According to DFT-r2SCAN, LiInTe2 (P-3m1) (at 6 GPa) (remark: without LO-TO splitting) has a top zone-centre optical mode of 300 cm^-1.
According to DFT-r2SCAN, Ba₂CuGaS₄ (P2₁/m) (remark: without LO-TO splitting) has a top zone-centre optical mode of 377 cm^-1.
According to DFT-r2SCAN, ZrV₃ (Fm3̄m) (on the lattice of TiV3) (remark: without LO-TO splitting) has a top zone-centre optical mode of 277 cm^-1.
At the DFT (LDA) level, AuBr (aurous bromide) (C2/m) (on the lattice of AuI) (remark: without LO-TO splitting) shows a top zone-centre optical mode of 225 cm^-1.